First-principles data

Formula  Space group  Theory  Result
NbOF3  Aem2  r²SCAN+rVV10  principal EFG component Vzz at the Nb site -11.7 ×10²¹ V/m²; EFG asymmetry (Nb) 0.13; magnitude of e²qQ/h at the Nb site 90.6 MHz; maximum niobium nuclear quadrupole resonance (NQR) frequency 15.1 MHz; principal EFG component Vzz at the O site -2.37 ×10²¹ V/m²; EFG asymmetry (O) 0.77
RaCeBr4  C2/c, #15  r²SCAN+U  principal EFG component Vzz at the Ra site 13.3 ×10²¹ V/m²; EFG asymmetry (Ra) 0.44
pachnolite (NaCaAlF6·H2O)  -  r²SCAN  principal EFG component Vzz at the Na site 0.47 ×10²¹ V/m²; EFG asymmetry (Na) 0.71; magnitude of e²qQ/h at the Na site 1.18 MHz; maximum sodium nuclear quadrupole resonance (NQR) frequency 0.638 MHz; principal EFG component Vzz at the Al site -0.41 ×10²¹ V/m²; EFG asymmetry (Al) 0.79
Fe2Pd8Sn  C2/m, #12  r²SCAN  principal EFG component Vzz at the Fe site -1.39 ×10²¹ V/m²; EFG asymmetry (Fe) 0.11; principal EFG component Vzz at the Sn site -7.67 ×10²¹ V/m²; EFG asymmetry (Sn) 0.12
Si2BAs  I-42d, #122  r²SCAN  principal EFG component Vzz at the As site -1.66 ×10²¹ V/m²; EFG asymmetry (As) 0.00; magnitude of e²qQ/h at the As site 12.5 MHz; maximum arsenic nuclear quadrupole resonance (NQR) frequency 6.23 MHz
Zr4CrZn3  P4/mmm, #123  r²SCAN  principal EFG component Vzz at the Cr site 0.66 ×10²¹ V/m²; EFG asymmetry (Cr) 0.00; magnitude of e²qQ/h at the Cr site 2.39 MHz; maximum chromium nuclear quadrupole resonance (NQR) frequency 1.20 MHz
CaHfPd6  P4/mmm, #123  r²SCAN  principal EFG component Vzz at the Ca site 0.21 ×10²¹ V/m²; EFG asymmetry (Ca) 0.00; magnitude of e²qQ/h at the Ca site 0.206 MHz; maximum calcium nuclear quadrupole resonance (NQR) frequency 0.044 MHz; principal EFG component Vzz at the Hf site -1.56 ×10²¹ V/m²; EFG asymmetry (Hf) 0.00
RhSbSe  Pca21  r²SCAN  principal EFG component Vzz at the Se site 9.25 ×10²¹ V/m²; EFG asymmetry (Se) 0.20
Zr4CoSn  P4/mcc, #124  r²SCAN  principal EFG component Vzz at the Zr site 6.84 ×10²¹ V/m²; EFG asymmetry (Zr) 0.33; magnitude of e²qQ/h at the Zr site 29.1 MHz; maximum zirconium nuclear quadrupole resonance (NQR) frequency 8.56 MHz; principal EFG component Vzz at the Co site 0.75 ×10²¹ V/m²; EFG asymmetry (Co) 0.00
ordered Pd7In0.5Ga0.5  P4/mmm, #123  r²SCAN  principal EFG component Vzz at the In site -1.32 ×10²¹ V/m²; EFG asymmetry (In) 0.00; magnitude of e²qQ/h at the In site 24.7 MHz; maximum indium nuclear quadrupole resonance (NQR) frequency 4.12 MHz; principal EFG component Vzz at the Ga site -1.61 ×10²¹ V/m²; EFG asymmetry (Ga) 0.00
Ra(OH)Br  Pnma, #62  r²SCAN  principal EFG component Vzz at the H site 4.62 ×10²¹ V/m²; EFG asymmetry (H) 0.00; magnitude of e²qQ/h at the H site 0.319 MHz; maximum hydrogen nuclear quadrupole resonance (NQR) frequency 0.240 MHz; principal EFG component Vzz at the Br site -2.62 ×10²¹ V/m²; EFG asymmetry (Br) 0.96
C8H7ClO  P212121, #19  r²SCAN+rVV10  principal EFG component Vzz at the O site -18.1 ×10²¹ V/m²; EFG asymmetry (O) 0.24; magnitude of e²qQ/h at the O site 11.2 MHz; maximum oxygen nuclear quadrupole resonance (NQR) frequency 3.32 MHz; principal EFG component Vzz at the Cl site 34.5 ×10²¹ V/m²; EFG asymmetry (Cl) 0.14
ordered ZnSnAs1.5P0.5  C2, #5  r²SCAN+rVV10  principal EFG component Vzz at the Zn site -1.55 ×10²¹ V/m²; EFG asymmetry (Zn) 0.10; magnitude of e²qQ/h at the Zn site 4.58 MHz; maximum zinc nuclear quadrupole resonance (NQR) frequency 1.37 MHz; principal EFG component Vzz at the Sn site -0.86 ×10²¹ V/m²; EFG asymmetry (Sn) 0.10
Rb2Li2PuO6  R-3m  r²SCAN  principal EFG component Vzz at the Rb site 1.79 ×10²¹ V/m²; EFG asymmetry (Rb) 0.00; magnitude of e²qQ/h at the Rb site 5.77 MHz; maximum rubidium nuclear quadrupole resonance (NQR) frequency 2.88 MHz; principal EFG component Vzz at the Li site 0.42 ×10²¹ V/m²; EFG asymmetry (Li) 0.00
La2PtSi  Amm2  r²SCAN  principal EFG component Vzz at the Si site -2.30 ×10²¹ V/m²; EFG asymmetry (Si) 0.66
Ti3Rh4Zn  R-3m, #166  r²SCAN  principal EFG component Vzz at the Zn site 0.46 ×10²¹ V/m²; EFG asymmetry (Zn) 0.00; magnitude of e²qQ/h at the Zn site 1.36 MHz; maximum zinc nuclear quadrupole resonance (NQR) frequency 0.409 MHz